With DFT (r2SCAN), we obtain for AlB5P5As (Pm) (uniaxial strain ∥ [010]: +2%, transverse dimensions constant) a calculated energy band gap of 0.35 eV. With hybrid DFT (HSE06), we obtain for La7YO12 (Pm) (under biaxial strain of -0.8% in the (001) plane) a distance from lanthanum to the furthest atom in its first coordination sphere of 2.899 Å and an ε_⊥ (normal to the (001) plane) of 0.635 %. Calculations on a lanthanum–tantalum defect pair (La_Hf–Ta_Hf) in HfZrO4 (Pc) (ordered alloy structure) with PBE0 (remark: some electrons of La_Hf–Ta_Hf(-5) may be the host's own; La_Hf–Ta_Hf(-5) may not be converged; some electrons of Ta_Hf(-4) may be the host's own) yield a binding energy (positive means attraction) for La_Hf′ + Ta_Hf′′′′ ⇌ (La_Hf-Ta_Hf)′′′′′ of -0.05 eV. With HISS, we obtain for C5H5NTe3 (P-1) (+2.4% biaxial strain in the (001) plane) a calculated E_g^dir of 1.141 eV. Calculations on Cs2RbLuH6 (Fm-3m) with PBEsol, at the ground state's structure yield a predicted Ce³⁺ 5d level position below the host CBM of 0.95 eV. Calculations on CdAl4P4Se (R3m) with r²SCAN+SOC yield an undoped thermopower at 900 K with ∇T along a of -547 μV K⁻¹ and a Seebeck coefficient along c at zero doping and T = 900 K of -1020 μV K⁻¹. Calculations on SrScCuTe3 (Cmcm) with DFT (PBEsol) yield a Voigt–Reuss–Hill shear modulus of 21.71 GPa, a modulus of elasticity (Hill average) of 56.21 GPa, a Poisson's ratio (Hill) of 0.294, a polycrystalline longitudinal sound velocity of 3.522 km/s, a transverse wave speed c_T in a polycrystalline solid of 1.900 km/s and an elastic Debye temperature θ_D of 211.4 K. With r²SCAN+rVV10, we obtain for a-In2O3-ZnO (35.1 mol% In2O3, balance ZnO) (remark: a learned potential made the glass) a density of 6.387 g/cm³, a Young's modulus of elasticity of 100.629 GPa, an avg. CN of cations of 4.955, an average bond length of 2.091 Å and an energy of formation ΔE_f of -1.672 eV/atom. Calculations on La2MnO4 (I4/mmm) with vdW-DF2 (remark: not the ground state) yield a net spin moment of 0.59 Bohr magnetons per atom. With DFT (r2SCAN), we obtain for a neutral Au vacancy in VAu4 (I4/m) (Au-rich) an unrelaxed defect formation energy of 1.04 eV and a ΔM_net of 0.1 μ_B. Calculations on Hf3Bi2Te2 (C2/m) with r²SCAN+rVV10 yield a volume per atom of 27.1 Å3/atom. Calculations on AgV2(P2O7)2 (P-1) with r²SCAN+U yield a bandgap pressure coefficient α_P of -15.9 meV/GPa, a calculated change in band gap per unit volumetric strain of 1.13 eV, a calculated slope of the minimum direct gap vs. ln(V/V_0) of 1.13 eV, a fractional change in magnetic moment per fractional change in volume of 0.12 and a bulk modulus under hydrostatic loading of 71.2 GPa.